InCuHf in P6_3mc, #186 was studied in WC, where its conventional cell volume (Z = 2) equals 108.9 Å³.
Within SevenNet-0 (machine-learned potential), Mg6S2SeTe3 in Cm, #8 is found to have a unit-cell volume of 693.4 Å³ and a number of formula units Z of 2.
Ga5PBi3Sb in R3m, #160 was studied in r²SCAN, where its unit cell volume (hexagonal axes) equals 867.0 Å³ and its number of atoms in the cell equals 30.
Within PBEsol, In3Ga in Cmmm is found to have a volume of the conventional unit cell of 189.3 Å³, a number of formula units Z of 2 and a volume per atom of 23.67 Å³.